Computed values

r2SCAN predicts that hcp yttrium [P6₃/mmc] has a volume of the unit cell of 67.07 Å³, a number of atoms in the cell of 2 and a volume per atom of 33.54 Å³.
r²SCAN+rVV10 predicts that monoclinic Mg(ClO₄)₂·4H₂O [C2/m] has a volume of the unit cell of 474.7 Å³, a number of atoms in the cell of 46 and a volume per atom of 10.32 Å³.
SevenNet-0 (machine-learned potential) predicts that monoclinic Ag₅BiO₅ [C2/m] has a volume of the unit cell (22 atoms) of 333.2 Å³ and a volume per atom of 15.15 Å³.
HSE06 predicts that rhombohedral Sb₂B₃P₄As [R3m] has a volume of the unit cell (hexagonal axes) of 547.5 Å³ and a number of formula units Z of 3.
r2SCAN predicts that MgNiP [P63/mmc] has a volume of the unit cell (Z = 2) of 88.50 Å³ and a volume per atom of 14.75 Å³.
r²SCAN+rVV10 gives orthorhombic ReI₂Cl₂ [Fdd2] a volume of the unit cell (Z = 8) of 1185 Å³.
r2SCAN gives orthorhombic CaGa₂O₄ (monocalcium gallate) [Cmcm] a volume of the unit cell of 290.6 Å³, a number of atoms in the cell of 28 and a volume per atom of 10.38 Å³.
vdW-DF3-opt2 gives rhombohedral Li₂SnI₆ [R3̄] a volume of the unit cell (hexagonal axes, 27 atoms) of 913.1 Å³ and a volume per atom of 33.82 Å³.